formula & symmetry & method & result \\
\hline
tetragonal SnSe & I4/m & PBEsol & unit cell volume 506.5 Å³; number of formula units Z 8; volume per atom 31.66 Å³ \\
trigonal Ga$_{2}$Pd$_{2}$YLa & P$\bar{3}$m1 & MACE-MPA-0 (machine-learned potential) & unit-cell volume 129.7 Å³; number of atoms in the cell 6; volume per atom 21.62 Å³ \\
B2 CoFe & Pm-3m & PBEsol & unit cell volume (2 atoms) 22.19 Å³ \\
Hg2Zn4SeTe5 & P3m1 & LDA & unit cell volume 339.1 Å³; number of atoms in the cell 12 \\
rhombohedral Al$_{5}$P$_{3}$As$_{2}$ & R3m & GFN1-xTB (tight binding) & unit-cell volume (hexagonal axes) 644.7 Å³; number of formula units Z 3 \\
DyYbHf & P4/nmm & r2SCAN & unit-cell volume (Z = 2) 167.9 Å³ \\
MgGeN2 & R3m & LDA & unit-cell volume (hexagonal axes, 12 atoms) 140.2 Å³; volume per atom 11.69 Å³ \\
orthorhombic Rh$_{2}$B & Pnma & r2SCAN & volume of the unit cell (12 atoms) 137.6 Å³; volume per atom 11.47 Å³ \\
rhombohedral Hg$_{4}$MgSSe$_{4}$ & R3m & HSE06 & cell volume (hexagonal axes) 843.2 Å³; number of formula units Z 3 \\
cubic Hf$_{4}$BN$_{3}$ & Pm$\bar{3}$m & r2SCAN & cell volume 96.78 Å³; number of formula units Z 1 \\
In3As2Sb & P3m1 & r2SCAN & unit-cell volume (Z = 1) 184.3 Å³; volume per atom 30.71 Å³ \\
orthorhombic VNaF$_{3}$ & Imma & r2SCAN+U & unit cell volume 250.2 Å³; number of formula units Z 4; volume per atom 12.51 Å³ \\
cubic Laves phase Al$_{2}$Lu & Fd$\bar{3}$m & WC & unit cell volume (Z = 8) 451.1 Å³; volume per atom 18.79 Å³ \\
cubic CuMo$_{3}$ & Pm$\bar{3}$n & PET-OMat-S (machine-learned potential) & unit cell volume (Z = 2) 118.8 Å³ \\
langasite-type Ba$_{3}$Zn$_{3}$TeO$_{14}$P$_{2}$ & - & r2SCAN & cell volume (Z = 1) 330.1 Å³ \\
BaHOBr & Pnma & SevenNet-l3i5 (machine-learned potential) & unit-cell volume (16 atoms) 366.7 Å³ \\